formula, space group, theory, remark, result
Cs2Pt, P63/mmc, r2SCAN+rVV10, -, cell volume per atom 36.0 Å³/atom
CuO, P42/mmc, r2SCAN+U, not an altermagnet, maximum spin polarization of the current over all directions 0.00 %; maximal altermagnetic spin-splitting energy 0.00 eV; mean altermagnetic spin-splitting energy ⟨ΔE⟩ 0.000 eV